According to r2SCAN+U, DyMn2O5(100) surface (space group #55) (terminated by 2 O, with Dy beneath, from the bulk band edges) (remark: 4f levels left out) has a surface ionization energy of 5.7 eV.

At the hybrid DFT (HSE06) level, La5O2NS4(001) surface (space group #12) (terminated by a half-occupied layer of S, with LaS beneath, from the bulk band edges) shows a surface ionization energy of 5.6 eV.

According to hybrid DFT (HSE06), K4CdCl6(01-12) surface (space group #167) (Cl-terminated, with 2 K beneath, from the bulk band edges) has a surface ionization energy of 7.8 eV.

According to DFT (r2SCAN), the (110) surface of Nd3Au3As4 (space group I-43d) (remark: 4f levels left out) has a surface ionization energy of 4.8 eV.

At the DFT (r2SCAN) level, InGaSe3(010) surface (space group #9) (11.9 Å thick film) shows a surface ionization energy of 6.1 eV.

According to DFT (r2SCAN), SbO2(001) surface (space group #2) has a surface ionization energy of 6.6 eV.

At the hybrid DFT (HSE06) level, KCaBr3(010) surface (space group #62) (Br-terminated, with Ca beneath, from the bulk band edges) shows a surface ionization energy of 7.4 eV.

According to DFT (r2SCAN), Ba3GeO5(100) surface (space group #140) (Ba-terminated, with 2 O beneath, from the bulk band edges) has a surface ionization energy of 3.4 eV.

At the DFT (r2SCAN) level, the (100) surface of MgTe (space group Fm-3m) shows a surface ionization energy of 5.2 eV.

At the DFT (r2SCAN) level, the (110) surface of Cu2FeSnSe4 (space group I-42m) (ending in half a plane of Se over 2 Cu, from the bulk band edges) shows a surface ionization energy of 5.3 eV.

According to hybrid DFT (HSE06), the (010) surface of RbLiCd3O4 (space group Cm) (3.7 Å film) has a surface ionization energy of 4.2 eV.

At the r2SCAN+rVV10 level, Bi4SnS7(0001) surface (space group #164) (S-terminated, with Bi, S and Bi beneath, from the bulk band edges) shows a surface ionization energy of 6.1 eV.